Simulation summary

tetrataenite (FeNi) by PBE => unit cell volume 22.57 Å³, number of atoms in the cell 2
LuRhPb (P-62m) by r2SCAN => unit cell volume (Z = 3) 188.1 Å³
ScHfCS (P-3m1) by r2SCAN => unit cell volume 120.9 Å³, number of atoms in the cell 8
NaCu<sub>4</sub>Se<sub>4</sub> (P6<sub>3</sub>/mmc) by r2SCAN => unit cell volume (18 atoms) 352.4 Å³
W2RhB2 (Cmmm) by r2SCAN => unit cell volume 111.7 Å³, number of atoms in the cell 10
BaSrUNiO6 (F-43m) by PBEsol => unit cell volume (Z = 4) 547.5 Å³
LaTi<sub>2</sub>PdAu (I4mm) by r2SCAN => unit cell volume 215.4 Å³, number of atoms in the cell 10, volume per atom 21.54 Å³
Mg₄SSeTe₂ (P4̄m2, tetragonal) by PBEsol => unit cell volume 228.0 Å³, number of atoms in the cell 8, volume per atom 28.50 Å³
hcp hafnium by PBEsol => unit cell volume (2 atoms) 43.46 Å³
Mn<sub>4</sub>CoPtNi<sub>4</sub> (P4/m) by r2SCAN+rVV10 (remark: not the ground state; doubtful: it relaxed to a cell whose proportions differ from the given one's by over 8%) => unit cell volume (Z = 1) 124.1 Å³
Al<sub>5</sub>B<sub>2</sub>P<sub>7</sub> (Imm2) by PBEsol => unit cell volume (Z = 2) 492.9 Å³
CSi<sub>7</sub> (Cm) by r2SCAN => unit cell volume (Z = 2) 277.4 Å³
Pb<sub>7</sub>BeI<sub>16</sub> (Cm) by rev-vdW-DF2 => unit cell volume (Z = 2) 2028 Å³, volume per atom 42.24 Å³
ZrTiCrMn<sub>3</sub> (P6<sub>3</sub>mc) by r2SCAN => unit cell volume 185.4 Å³, number of atoms in the cell 12
Ba₂SrCaC₄O₁₂ (Pm) by r2SCAN => unit cell volume 279.6 Å³, number of formula units Z 1
Li<sub>2</sub>AcSbS<sub>4</sub> (C2) by HSE06 => unit cell volume 377.3 Å³, number of atoms in the cell 16